[CHGNet 0.3.0 (machine-learned potential)] wurtzite CdO [P63mc]: unit cell volume = 68.40 Å³, number of formula units Z = 2
[rev-vdW-DF2] C2Si2SnZr [P3m1]: unit cell volume (Z = 1) = 90.79 Å³, volume per atom = 15.13 Å³
[BEEF-vdW] PPtTb [F-43m]: unit cell volume (12 atoms) = 258.9 Å³, volume per atom = 21.58 Å³
[MACE-MPA-0 (machine-learned potential)] ScTi6Nb [P-6m2]: unit cell volume = 142.9 Å³, number of formula units Z = 1
[r2SCAN+D3(BJ)] β-Sn-type indium(III) antimonide: unit cell volume = 107.9 Å³, number of formula units Z = 2
[r2SCAN+rVV10] Ga7Se10 [C2]: unit cell volume = 1689 Å³, number of atoms in the cell = 68
[HSE06] tetraindium tritelluride (In4Te3) [Pnnm]: unit cell volume (28 atoms) = 911.7 Å³
[PBE+D4] Al3As6Ga2In [Cm]: unit cell volume (Z = 2) = 572.3 Å³